Computed values

hexagonal Ga4CrV7N4 (space group P6_3mc); DFT-PBEsol; volume of the conventional unit cell 361.3 Å³; number of atoms in the cell 32
tetragonal Cu2Sc2Sr3O5Se2 (space group I4/mmm); DFT-r2SCAN; unit cell volume (Z = 2) 450.8 Å³
triclinic MoBi12Sb11Te36 (space group P1); r2SCAN+rVV10; cell volume 2027 Å³; number of formula units Z 1
IrAuZn2Ge2 (space group R3m); DFT-PBEsol; volume of the unit cell (hexagonal axes) 316.9 Å³; number of atoms in the cell 18
rhombohedral TaCsF6 (space group R-3); r2SCAN+rVV10; unit cell volume (hexagonal axes, Z = 3) 411.6 Å³
Mn3CrO8 (space group P1); DFT-r2SCAN; cell volume V (Z = 1) 120.0 Å³
aurostibite (AuSb2); PET-OMAD-S (machine-learned potential); volume of the unit cell 297.1 Å³; number of formula units Z 4
rhombohedral TaKO3 (space group R-3); DFT-r2SCAN; volume of the unit cell (hexagonal axes) 458.5 Å³; number of atoms in the cell 30
orthorhombic InScO3 (space group Pna2_1); r2SCAN+D3(BJ)-ATM; volume of the conventional unit cell (20 atoms) 234.8 Å³
orthorhombic FeBaF4 (space group Cmc2_1); DFT-r2SCAN; unit-cell volume 362.9 Å³; number of atoms in the cell 24
monoclinic V5BiBa9O24 (space group Cm); DFT-r2SCAN; unit cell volume (Z = 2) 1274 Å³
Nb7Ru (space group I4/mmm); GFN1-xTB (tight binding); unit cell volume (16 atoms) 289.4 Å³
orthorhombic Ga5Cu3Sc2 (space group Cmc2_1); DFT-r2SCAN; unit-cell volume 624.4 Å³; number of atoms in the cell 40; volume per atom 15.61 Å³
zinc-blende HgO; DFT (LDA); cell volume V (8 atoms) 135.6 Å³
cubic SnMg3O4 (space group Pm-3m); LAK; volume of the conventional unit cell 95.35 Å³; number of atoms in the cell 8
TaSnS3Te (space group P3m1); optB88-vdW; unit cell volume (6 atoms) 141.6 Å³; volume per atom 23.61 Å³
LiBiSCl2 (space group Cmcm); PBE+D3(BJ); unit-cell volume 427.3 Å³; number of atoms in the cell 20
monoclinic SnGeSi4O12 (space group C2); MACE-MPA-0 (machine-learned potential); unit-cell volume (Z = 2) 513.3 Å³
tetragonal WCaS4 (space group I4_1/a); PET-MAD-S 1.6 (machine-learned potential); unit cell volume (Z = 4) 577.5 Å³
monoclinic Pu2AgK3S6 (space group C2/m); r2SCAN+rVV10; cell volume V (24 atoms) 607.2 Å³
anti-ReO3 Cu3N; r2SCAN+rVV10; unit cell volume (4 atoms) 53.79 Å³
trigonal Cu2Mg2Sr2BaAs2P2 (space group P-3); DFT-HSE06; unit-cell volume 775.8 Å³; number of atoms in the cell 33; volume per atom 23.51 Å³
Mg2CuInS4 (space group I-42m); MACE-MPA-0 (machine-learned potential); unit-cell volume (16 atoms) 361.0 Å³
Pd5Ag (space group P4/mmm); PET-OMAD-S (machine-learned potential); unit cell volume (Z = 1) 89.13 Å³
orthorhombic MoZn3N4 (space group Pmn2_1); r2SCAN+SOC; unit-cell volume 193.5 Å³; number of atoms in the cell 16
orthorhombic ordered Hg0.5Zn0.5Se (space group Pmc2_1); DFT-PBEsol; unit cell volume 203.2 Å³; number of atoms in the cell 8
tetragonal BiRb2CsO4 (space group I-42m); HSEsol; unit cell volume 385.7 Å³; number of atoms in the cell 16
cubic SiP2O7 (space group Pa-3); HSE06+D3; volume of the conventional unit cell 443.6 Å³; number of formula units Z 4; volume per atom 11.09 Å³
Zr3N (space group P-31c); DFT-PBEsol; cell volume (16 atoms) 285.2 Å³; volume per atom 17.83 Å³
rhombohedral BaLi4Sb2 (space group R-3m); DFT-r2SCAN; unit cell volume (hexagonal axes) 522.1 Å³; number of atoms in the cell 21
orthorhombic WTe2; r2SCAN+D3(BJ); conventional cell volume 312.8 Å³; number of formula units Z 4
spinel Al2CdO4; mBEEF; volume of the unit cell 590.6 Å³; number of formula units Z 8